First-principles data

Calculations on W$_{2}$IrB$_{7}$ in P$\bar{6}$m2 with DFT-r2SCAN yield a conventional cell volume of 91.20 Å³ and a number of atoms in the cell of 10.